First-principles data

crystal, space group, theory, result, experiment
tetragonal lithium metaborate, -, r²SCAN, ordinary index of refraction no (E ⊥ c) 1.670; refractive index nc (E ∥ c) 1.690, -
C2AS (Ca₂Al₂SiO₇), "P2₁, No. 4", r²SCAN, refractive index with the optical electric field at polar angle 88° from the z-axis and azimuthal angle 180° from the x-axis 1.675; refractive index with the optical electric field at polar angle 2° from the z-axis and azimuthal angle 0° from the x-axis 1.684; n (E ∥ b) 1.685, "Ca2Al2SiO7 (phase not stated): refractive index = 1.669 (at 589 nm, in the basal plane, tetragonal)"
wurtzite cadmium selenide, "P6₃mc, No. 186", r²SCAN, ordinary index of refraction no (E ⊥ c) 2.517; refractive index nc (E ∥ c) 2.536, "refractive index = 2.45 (single crystal, in the basal plane), refractive index = 2.5008 (at 1600 nm, along c, 298 K)"
CaAgScF₆, "P4₂nm, No. 102", r²SCAN, ordinary index of refraction no (E ⊥ c) 1.510; refractive index nc (E ∥ c) 1.538, -
Bi₄V₂O₁₁, "Cm, No. 8", r²SCAN, refractive index with the optical electric field at polar angle 50° from the z-axis and azimuthal angle 180° from the x-axis 2.219; n (E ∥ b) 2.261; refractive index with the optical electric field at polar angle 40° from the z-axis and azimuthal angle 0° from the x-axis 2.320, "Bi2VO5.5 (alloy): refractive index = 2.42 (visible range, exact wavelength not stated; sol-gel film annealed at 650 C, spectroscopic ellipsometry)"
Na₂ZnGeO₄, "Pc, No. 7", r²SCAN, refractive index with the optical electric field at polar angle 1° from the z-axis and azimuthal angle 0° from the x-axis 1.683; refractive index for polarisation parallel to the a-axis 1.698; n (E ∥ b) 1.707, -
orthorhombic copper zinc silicon sulfide, -, r²SCAN, refractive index for polarisation parallel to the a-axis 2.538; n (E ∥ b) 2.592; refractive index nc (E ∥ c) 2.634, -
Ge₄SeS₃, "Pm, No. 6", r²SCAN, refractive index with the optical electric field at polar angle 1° from the z-axis and azimuthal angle 0° from the x-axis 2.482; refractive index with the optical electric field at polar angle 89° from the z-axis and azimuthal angle 180° from the x-axis 3.675; n (E ∥ b) 4.169, -
zinc titanium nitride (ZnTiN₂), "P3m1, No. 156", r²SCAN, ordinary index of refraction no (E ⊥ c) 3.432; refractive index nc (E ∥ c) 2.940, -
SrLaSbTe, "R3m, No. 160", r²SCAN, ordinary index of refraction no (E ⊥ c) 3.075; refractive index nc (E ∥ c) 2.864, -
Sr₃La₄O₉, "Cc, No. 9", r²SCAN, refractive index with the optical electric field at polar angle 33° from the z-axis and azimuthal angle 180° from the x-axis 2.041; n (E ∥ b) 2.052; refractive index with the optical electric field at polar angle 57° from the z-axis and azimuthal angle 0° from the x-axis 2.055, -
huntite-type neodymium gallium borate, -, r²SCAN, ordinary index of refraction no (E ⊥ c) 1.862; refractive index nc (E ∥ c) 1.779, -
cadmium hydroxychloride (Cd(OH)Cl), "P6₃mc, No. 186", r²SCAN and r²SCAN+rVV10, ordinary index of refraction no (E ⊥ c) 1.864; refractive index nc (E ∥ c) 1.802, -
Mg2TeS, P3m1, r²SCAN and r²SCAN+rVV10, ordinary index of refraction no (E ⊥ c) 2.116; refractive index nc (E ∥ c) 2.132, -
TaNbO₅, "Cc, No. 9", r²SCAN, refractive index with the optical electric field at polar angle 29° from the z-axis and azimuthal angle 180° from the x-axis 2.105; n (E ∥ b) 2.276; refractive index with the optical electric field at polar angle 61° from the z-axis and azimuthal angle 0° from the x-axis 2.379, -
AlNb3(PO4)6, R3, r²SCAN, ordinary index of refraction no (E ⊥ c) 1.811; refractive index nc (E ∥ c) 1.772, -
SrAg2GeSeS3, P1, r²SCAN, refractive index with the optical electric field at polar angle 86° from the z-axis and azimuthal angle −133° from the x-axis 2.369; refractive index with the optical electric field at polar angle 52° from the z-axis and azimuthal angle 134° from the x-axis 2.548; refractive index with the optical electric field at polar angle 39° from the z-axis and azimuthal angle −38° from the x-axis 2.629, -
TlAgTeO3, Iba2, r²SCAN and r²SCAN+rVV10, refractive index for polarisation parallel to the a-axis 2.305; n (E ∥ b) 2.322; refractive index nc (E ∥ c) 2.352, -
CAs₂O₅, "P1, No. 1", r²SCAN and r²SCAN+rVV10, refractive index with the optical electric field at polar angle 61° from the z-axis and azimuthal angle 168° from the x-axis 1.706; refractive index with the optical electric field at polar angle 56° from the z-axis and azimuthal angle −80° from the x-axis 1.803; refractive index with the optical electric field at polar angle 48° from the z-axis and azimuthal angle 48° from the x-axis 1.918, -
Nb₂Co₂InSb, "I4̄2d, No. 122", r²SCAN, ordinary index of refraction no (E ⊥ c) 4.772; refractive index nc (E ∥ c) 4.761, -
Ba₂LaInS₅, "Cmc2₁, No. 36", r²SCAN and r²SCAN+rVV10, refractive index for polarisation parallel to the a-axis 2.372; n (E ∥ b) 2.327; refractive index nc (E ∥ c) 2.297, -
Cd₄ZnS₅, "R3m, No. 160", r²SCAN, ordinary index of refraction no (E ⊥ c) 2.341; refractive index nc (E ∥ c) 2.358, -
KZn₂(BO₃)Cl₂, "R32, No. 155", r²SCAN, ordinary index of refraction no (E ⊥ c) 1.549; refractive index nc (E ∥ c) 1.547, -
Cu3PS4, Pmn21, r²SCAN, refractive index for polarisation parallel to the a-axis 2.912; n (E ∥ b) 2.919; refractive index nc (E ∥ c) 2.995, -
SrTi2O5, C2, r²SCAN, refractive index with the optical electric field at polar angle 7° from the z-axis and azimuthal angle 180° from the x-axis 2.134; refractive index with the optical electric field at polar angle 83° from the z-axis and azimuthal angle 0° from the x-axis 2.181; n (E ∥ b) 2.245, -
SrAl₄S₇, "Pmn2₁, No. 31", r²SCAN, refractive index for polarisation parallel to the a-axis 2.099; n (E ∥ b) 2.084; refractive index nc (E ∥ c) 2.080, -
Cu₃TaTeSe₂S, "Cm, No. 8", r²SCAN, refractive index with the optical electric field at polar angle 57° from the z-axis and azimuthal angle 180° from the x-axis 2.591; n (E ∥ b) 2.618; refractive index with the optical electric field at polar angle 33° from the z-axis and azimuthal angle 0° from the x-axis 2.661, -